Calculated properties

* 1T-Ta2CS2, (0001) facet, top layer S, then Ta: r²SCAN+rVV10 cleavage energy per unit area 26.0 meV Å⁻², tensile surface stress τ averaged over in-plane directions 0.0 N/m
* C7H6NNaO3S2 (space group P212121), (001) surface, ending in H over CH: r²SCAN+rVV10 cleavage energy per unit area 12.8 meV Å⁻², tensile surface stress τ averaged over in-plane directions 0.1 N/m
* Bi2SbTe3 (space group P-3m1, No. 164), (0001) facet, top layer Te, then Bi, Te, Bi, Te and Sb: r²SCAN+rVV10 cleavage energy per unit area 19.4 meV Å⁻², tensile surface stress τ averaged over in-plane directions 0.2 N/m
* Sn2O3 (space group R-3), (0001) surface, ending in Sn over 3 O: r²SCAN+rVV10 cleavage energy per unit area 16.2 meV Å⁻², tensile surface stress τ averaged over in-plane directions 0.1 N/m